Computed values

With DFT (r2SCAN), we obtain for Sc2CF [#123] a signed spin polarisation of the current (majority +, minority −) of 0.00 %, a minimum plasma frequency over all directions of 4.20 eV, a free-carrier plasma frequency along the direction where it is highest of 4.64 eV, a ρλ figure of merit of 13.2 10⁻¹⁶ Ω m², a resistivity × electron MFP, best axis of 13.0 10⁻¹⁶ Ω m² and a resistivity scaling figure of merit ρ_0 × λ (worst axis) of 13.4 10⁻¹⁶ Ω m².
Calculations on Sc5Si2Sb2 [Cmce] with DFT (r2SCAN) yield a signed spin polarisation of the current (majority +, minority −) of 0.00 %, a minimum plasma frequency over all directions of 1.31 eV, a free-carrier plasma frequency along the direction where it is highest of 2.19 eV, a ρλ figure of merit of 30.7 10⁻¹⁶ Ω m², a resistivity × electron MFP, best axis of 25.9 10⁻¹⁶ Ω m² and a resistivity scaling figure of merit ρ_0 × λ (worst axis) of 48.7 10⁻¹⁶ Ω m².
With r²SCAN+rVV10, we obtain for Cs2TlPbF6 [#225] a signed spin polarisation of the current (majority +, minority −) of 0.00 %, an rms Fermi velocity of 4.05 10⁵ m/s, a minimum plasma frequency over all directions of 2.23 eV, a ρλ figure of merit of 41.4 10⁻¹⁶ Ω m², a resistivity × electron MFP, best axis of 41.4 10⁻¹⁶ Ω m² and a resistivity scaling figure of merit ρ_0 × λ (worst axis) of 41.4 10⁻¹⁶ Ω m².
With r²SCAN+rVV10, we obtain for L11 AgSbTe2 a signed spin polarisation of the current (majority +, minority −) of 0.00 %, an rms Fermi velocity of 5.63 10⁵ m/s, a minimum plasma frequency over all directions of 2.78 eV, a ρλ figure of merit of 38.1 10⁻¹⁶ Ω m², a resistivity × electron MFP, best axis of 38.0 10⁻¹⁶ Ω m² and a resistivity scaling figure of merit ρ_0 × λ (worst axis) of 38.3 10⁻¹⁶ Ω m².
Calculations on HfTe [#187] with r²SCAN+rVV10 yield a signed spin polarisation of the current (majority +, minority −) of 0.00 %, an rms Fermi velocity of 2.94 10⁵ m/s, a minimum plasma frequency over all directions of 0.84 eV, a ρλ figure of merit of 224.3 10⁻¹⁶ Ω m², a resistivity × electron MFP, best axis of 217.3 10⁻¹⁶ Ω m² and a resistivity scaling figure of merit ρ_0 × λ (worst axis) of 228.0 10⁻¹⁶ Ω m².
With r²SCAN+rVV10, we obtain for Te3Se4 [C2/c] a signed spin polarisation of the current (majority +, minority −) of 0.00 %, an rms Fermi velocity of 4.67 10⁵ m/s, a minimum plasma frequency over all directions of 1.61 eV, a ρλ figure of merit of 39.2 10⁻¹⁶ Ω m², a resistivity × electron MFP, best axis of 22.4 10⁻¹⁶ Ω m² and a resistivity scaling figure of merit ρ_0 × λ (worst axis) of 86.6 10⁻¹⁶ Ω m².
With DFT (r2SCAN), we obtain for Cu3Ag [P4/nmm] a signed spin polarisation of the current (majority +, minority −) of 0.00 %, a minimum plasma frequency over all directions of 8.38 eV, a free-carrier plasma frequency along the direction where it is highest of 8.73 eV, a ρλ figure of merit of 7.7 10⁻¹⁶ Ω m², a resistivity × electron MFP, best axis of 7.3 10⁻¹⁶ Ω m² and a resistivity scaling figure of merit ρ_0 × λ (worst axis) of 8.6 10⁻¹⁶ Ω m².